Compound  Symmetry  Method  Result
Cs2LiCrH6  P-3m1, #164  WC  conventional cell volume 163.1 Å³; number of atoms in the cell 10
IrCu2Al6  P2/m, #10  r²SCAN  volume of the conventional unit cell (9 atoms) 147.1 Å³
SrCo2P2  I4/mmm  LDA  volume of the unit cell (Z = 2) 153.6 Å³
GeTe2  P63mc  rVV10  conventional cell volume (6 atoms) 176.1 Å³
MgFeTe2  P3m1  GGA-PBEsol  cell volume V 355.1 Å³; number of atoms in the cell 12
TlSe-type TlInTe2  I4/mcm  LDA  unit cell volume (Z = 4) 482.3 Å³
Y2FeC4  Ibam, #72  r²SCAN  unit cell volume (28 atoms) 360.6 Å³; volume per atom 12.88 Å³
TaAlN2  P-3m1, #164  MACE-MPA-0 (machine-learned potential)  cell volume V 39.12 Å³; number of atoms in the cell 4; volume per atom 9.780 Å³
PaGa2  I41/amd  r²SCAN  volume of the conventional unit cell 251.2 Å³; number of formula units Z 4
InAsTe2  R-3m, #166  r2SCAN+rVV10  volume of the unit cell (hexagonal axes, Z = 3) 337.4 Å³
Li8NS  Pm-3m  r²SCAN  unit-cell volume (Z = 1) 148.8 Å³
AgZnF3  Pm-3m, #221  r²SCAN  conventional cell volume 63.25 Å³; number of formula units Z 1
TiPt2Ag  I4/mmm  GGA-PBEsol  unit cell volume 121.2 Å³; number of formula units Z 2; volume per atom 15.15 Å³
GdNiC2  Amm2, #38  r²SCAN  cell volume (8 atoms) 99.44 Å³; volume per atom 12.43 Å³
alpha-carbon tetrafluoride  C2/c, #15  PET-OMat-S+D3(BJ) (machine-learned potential)  conventional cell volume 276.1 Å³; number of atoms in the cell 20; volume per atom 13.81 Å³
HfGaSi  Imma  r²SCAN  volume of the conventional unit cell 191.8 Å³; number of formula units Z 4